DFT (r2SCAN) predicts that Pd8InAl2 in C2/m has an electric field gradient Vzz at In of -7.89 ×10²¹ V/m², a η of the EFG at In of 0.26, a modulus of the indium nuclear quadrupole coupling e²Qq/h of 147 MHz, an In NQR frequency ν_NQR (highest line) of 24.4 MHz, an electric field gradient Vzz at Al of -1.00 ×10²¹ V/m² and a η of the EFG at Al of 0.96.
r2SCAN+rVV10 predicts that C16H10F2N2 in P21/c has an electric field gradient Vzz at N of -10.4 ×10²¹ V/m², a η of the EFG at N of 0.41, a modulus of the nitrogen nuclear quadrupole coupling e²Qq/h of 5.14 MHz, a N NQR frequency ν_NQR (highest line) of 4.37 MHz, an electric field gradient Vzz at F of 27.1 ×10²¹ V/m² and a η of the EFG at F of 0.19.
DFT (r2SCAN) gives UCoGe in Pnma an electric field gradient Vzz at Co of 5.94 ×10²¹ V/m², a η of the EFG at Co of 0.32, a modulus of the cobalt nuclear quadrupole coupling e²Qq/h of 60.3 MHz, a Co NQR frequency ν_NQR (highest line) of 12.8 MHz, an electric field gradient Vzz at Ge of 4.36 ×10²¹ V/m² and a η of the EFG at Ge of 0.09.
r2SCAN+U gives Mn2FeWO6 in P1 an electric field gradient Vzz at Fe of 16.0 ×10²¹ V/m², a η of the EFG at Fe of 0.15, an electric field gradient Vzz at W of 9.27 ×10²¹ V/m² and a η of the EFG at W of 0.51.